First-principles data

Task: estimate the r2SCAN result for tetragonal Pd4Cu3Zn in #139.
Answer: absorption cross section per unit volume of a small sphere in water from 400 to 700 nm 19 μm²/μm³ and absorption cross section per unit volume of a small sphere in water from 700 to 1350 nm 5.0 μm²/μm³

Q: What does r2SCAN give for tetragonal Zr3Ru4Zn in #123?
A: The absorption cross section per unit volume of a small sphere in water from 400 to 700 nm is 9.8 μm²/μm³ and the absorption cross section per unit volume of a small sphere in water from 700 to 1350 nm is 5.5 μm²/μm³.

Task: estimate the r2SCAN result for Ta2VRu in P4/mmm.
Answer: absorption cross section per unit volume of a small sphere in water from 400 to 700 nm 11 μm²/μm³ and absorption cross section per unit volume of a small sphere in water from 700 to 1350 nm 4.2 μm²/μm³

Q: What does r²SCAN+rVV10 give for trigonal Sn3As2Te6 in #147?
A: The absorption cross section per unit volume of a small sphere in water from 400 to 700 nm is 9.5 μm²/μm³ and the absorption cross section per unit volume of a small sphere in water from 700 to 1350 nm is 2.8 μm²/μm³.

Q: What does r2SCAN give for orthorhombic SrCaZn3 in #63?
A: The absorption cross section per unit volume of a small sphere in water from 400 to 700 nm is 40 μm²/μm³ and the absorption cross section per unit volume of a small sphere in water from 700 to 1350 nm is 4.9 μm²/μm³.

Q: What does r2SCAN give for tetragonal BaPt2Zn2 in #139?
A: The absorption cross section per unit volume of a small sphere in water from 400 to 700 nm is 17 μm²/μm³ and the absorption cross section per unit volume of a small sphere in water from 700 to 1350 nm is 7.4 μm²/μm³.

Q: What does r2SCAN give for tetragonal RhAuAl2 in #123?
A: The absorption cross section per unit volume of a small sphere in water from 400 to 700 nm is 22 μm²/μm³ and the absorption cross section per unit volume of a small sphere in water from 700 to 1350 nm is 4.4 μm²/μm³.

Q: What does r2SCAN give for monoclinic La3NiPd in #11?
A: The absorption cross section per unit volume of a small sphere in water from 400 to 700 nm is 20 μm²/μm³ and the absorption cross section per unit volume of a small sphere in water from 700 to 1350 nm is 4.5 μm²/μm³.